Calculated properties

At the r²SCAN with HSE06 band edges level, Si_Al in Al1 Cu1 S1 Te1 (Cc, monoclinic) (optimal growth conditions for forming the defect) shows a formation energy at the VBM for charge state +1 of 0.00 eV, a formation energy at the VBM for charge state 0 of 1.57 eV, a formation energy at the VBM for charge state -1 of 3.14 eV, a formation energy at the VBM for charge state -2 of 5.73 eV and a formation energy at the VBM for charge state -3 of 8.35 eV.
At the r²SCAN+rVV10 with HSE06 band edges level, Mg_Ba in Ba2 Bi2 Mg1 (Cmc21, orthorhombic) (4a site (0, 0.03, 0), most favorable growth conditions for the defect) shows a formation energy at the VBM for charge state +2 of 1.59 eV and a formation energy at the VBM for charge state 0 of 0.85 eV.
According to r²SCAN with HSE06 band edges, N_Se in Cd1 Cu2 Se3 Si1 Te1 (Cm, monoclinic) (2a site (0.89, 0, 0.74), most favorable growth conditions for the defect) has a formation energy at the VBM for charge state 0 of 3.33 eV and a formation energy at the VBM for charge state -1 of 3.47 eV.
According to r²SCAN with HSE06 band edges, Eu on Y's site in Sr6Y2Ga4O15 (C2) (in the growth that favours it most) has a formation energy at the VBM for charge state +1 of -1.03 eV, a formation energy at the VBM for charge state -1 of 4.17 eV and a formation energy at the VBM for charge state -2 of 9.83 eV.
At the r²SCAN+rVV10 with HSE06 band edges level, Zn_Mg in As4 Mg1 Sn2 Zn1 (I-4, tetragonal) (optimal growth conditions for forming the defect) shows a formation energy at the VBM for charge state 0 of 0.00 eV.
According to r²SCAN+rVV10 with HSE06 band edges, Cl_i in Au1 Cl1 O3 Se1 (P-1, triclinic) (μ_i fixed by the host's decomposition phases) has a formation energy at the VBM for charge state +1 of 0.03 eV and a formation energy at the VBM for charge state -1 of 4.07 eV.
At the r²SCAN with HSE06 band edges level, Si_Sb in Ba1 Nb1 O6 Sb1 (P-31c, trigonal) (optimal growth conditions for forming the defect) (remark: further charges may be stable) shows a formation energy at the VBM for charge state 0 of 2.52 eV and a formation energy at the VBM for charge state -1 of 3.98 eV.
According to r²SCAN with HSE06 band edges, N_i in C1 Cl1 La1 N2 (P21/m, monoclinic) (μ_i fixed by the host's decomposition phases) (remark: further charges may be stable) has a formation energy at the VBM for charge state +3 of 2.05 eV, a formation energy at the VBM for charge state +2 of 2.52 eV, a formation energy at the VBM for charge state +1 of 3.83 eV, a formation energy at the VBM for charge state 0 of 4.96 eV, a formation energy at the VBM for charge state -1 of 6.92 eV and a formation energy at the VBM for charge state -2 of 10.03 eV.
At the r²SCAN with HSE06 band edges level, Co_Zr in monoclinic zirconia (P21/c, monoclinic) (optimal growth conditions for forming the defect) shows a formation energy at the VBM for charge state 0 of 2.77 eV, a formation energy at the VBM for charge state -1 of 4.19 eV and a formation energy at the VBM for charge state -2 of 6.60 eV.
At the r²SCAN with HSE06 band edges level, Li_Mg in B5 I1 Mg8 N10 (Imma, orthorhombic) (8i site at (0.2, 0.25, 0.03), under the growth conditions most favorable for the defect) (remark: further charges may be stable) shows a formation energy at the VBM for charge state 0 of 2.82 eV and a formation energy at the VBM for charge state -1 of 3.96 eV.
At the r²SCAN+rVV10 with HSE06 band edges level, V_C in C17H16N2 (P-1, triclinic) (Wyckoff 2i, x = 0.15, y = 0.85, z = 0.67, at equilibrium with the decomposition phases) shows a formation energy at the VBM for charge state 0 of 0.72 eV and a formation energy at the VBM for charge state -1 of 3.97 eV.
According to r²SCAN with HSE06 band edges, Cu_Y in YAG garnet (optimal growth conditions for forming the defect) has a formation energy at the VBM for charge state 0 of 2.90 eV, a formation energy at the VBM for charge state -1 of 4.58 eV and a formation energy at the VBM for charge state -2 of 8.65 eV.
According to r²SCAN with HSE06 band edges, V_N in Hf2 N2 O1 (I4/mmm, tetragonal) (optimal growth conditions for forming the defect) (remark: further charges may be stable) has a formation energy at the VBM for charge state +3 of -1.47 eV and a formation energy at the VBM for charge state 0 of 3.18 eV.
According to r²SCAN with HSE06 band edges, K_Ba in Ba1 Mg1 O7 Si2 Sr1 (P21, monoclinic) (optimal growth conditions for forming the defect) (remark: further charges may be stable) has a formation energy at the VBM for charge state 0 of 1.33 eV and a formation energy at the VBM for charge state -1 of 2.92 eV.
According to r²SCAN with HSE06 band edges, Li_Zn in Be1 S4 Zn3 (I-42m, tetragonal) (2a site (0, 0, 0), most favorable growth conditions for the defect) (remark: further charges may be stable) has a formation energy at the VBM for charge state +1 of 1.47 eV, a formation energy at the VBM for charge state 0 of 1.24 eV and a formation energy at the VBM for charge state -1 of 1.56 eV.
At the r²SCAN with HSE06 band edges level, Dy_Ca in beta-calcium tetraborate (optimal growth conditions for forming the defect) (remark: further charges may be stable) shows a formation energy at the VBM for charge state +1 of -3.42 eV, a formation energy at the VBM for charge state 0 of 3.49 eV, a formation energy at the VBM for charge state -1 of 8.84 eV and a formation energy at the VBM for charge state -2 of 16.51 eV.
According to r²SCAN with HSE06 band edges, Al on Mg's site in MgTeO4 (P2/c) (in equilibrium with the phases into which the crystal would decompose) (remark: further charges may be stable) has a formation energy at the VBM for charge state +1 of -1.53 eV.
At the r²SCAN with HSE06 band edges level, Y_Al in alpha-alumina (R-3c, rhombohedral) (optimal growth conditions for forming the defect) shows a formation energy at the VBM for charge state +1 of 1.77 eV, a formation energy at the VBM for charge state 0 of 2.97 eV, a formation energy at the VBM for charge state -1 of 11.57 eV and a formation energy at the VBM for charge state -2 of 19.80 eV.
At the r²SCAN with HSE06 band edges level, Zr_i in Ba1 N2 Zr1 (P4/nmm, tetragonal) (optimal growth conditions for forming the defect) (remark: further charges may be stable) shows a formation energy at the VBM for charge state +4 of -3.67 eV and a formation energy at the VBM for charge state 0 of 4.45 eV.